Calculated properties

crystal, space group, theory, remark, net moment per formula unit [μB]
TiVO4, "C2/m, no. 12", DFT (LDA), -, 1.00
Be4Al, "I4/m, no. 87", DFT (r2SCAN), -, 0.00
CdBeSe2, "Pna2_1, no. 33", hybrid DFT (HSE06), -, 0.00
uranyl chloride (UO2Cl2), "Pnma, no. 62", r²SCAN+rVV10, -, 0.00
Sr3Ga2O6, "P2_1/c, no. 14", HSEsol, -, 0.00
Ba2NiTeO6, "R-3m, no. 166", DFT (r2SCAN), -, 0.00
TbPdSb, F-43m, DFT-PBE, 4f moments left out, 0.00
CdFeO2, "P4/mmm, no. 123", hybrid DFT (HSE06), another spin order may be lower, 4.00
TaCo2Sn, Fm-3m, DFT-PBEsol, -, 1.43
Hf2GeTe2, "R3m, no. 160", r²SCAN+rVV10, -, 0.00
Sr2Rh, "Pnma, no. 62", DFT (r2SCAN), -, 0.00
Fe6CoNi, "Amm2, no. 38", revPBE, another spin order may be lower, 17.31
TiCrB4, "R-3m, no. 166", DFT (r2SCAN), -, 0.00
HfCrN2, "P3m1, no. 156", DFT-PBE, not the ground state, 2.32
CaZn2N2, "P-3m1, no. 164", DFT (r2SCAN), -, 0.00
ScMnPd2, P4/mmm, DFT (r2SCAN), -, 0.00
Ni5SiB, "P4/mmm, no. 123", DFT (r2SCAN), the magnetic order is undecided, 0.41
Sr5Sn2As6, "Pbam, no. 55", r²SCAN+rVV10, -, 0.00
MgVO3, Cmcm, TASK, other calculations of this phase find no net moment, 1.0
Er211 (BaEr2CuO5), "Pnma, no. 62", r²SCANh, in its own antiferromagnetic order; 4f moments left out, 0.00
RbNiMoF6, "F-43m, no. 216", DFT (r2SCAN), -, 5.00
Mn3FeSb4, "P-3m1, no. 164", DFT (r2SCAN), -, 13.99
CeCuHf2N4, "Cmcm, no. 63", DFT (r2SCAN), another spin order may be lower, 0.59
AgNiS2, "R-3m, no. 166", DFT (r2SCAN), -, 0.00
Ni6CuCo, P4/mmm, DFT (r2SCAN), other calculations of this phase find no net moment, 5.88
MnCrGa2, "Fm-3m, no. 225", DFT-PBEsol, another spin order may be lower, 4.19
IrAg3N, "Pm-3m, no. 221", DFT-PBEsol, doubtful, 0.24
PbHfO4, "I4_1/a, no. 88", HSE06+D3, -, 0.00
Hf3Ag2In2, "C2/m, no. 12", DFT (r2SCAN), -, 0.00
Rb2NiO2, I4/mmm, r²SCAN+rVV10, -, 0.00
AcAsS, "P2_1/m, no. 11", r²SCAN+rVV10, -, 0.00
PtSn12Ge11O48, "Cmmm, no. 65", B3LYP, -, 0.00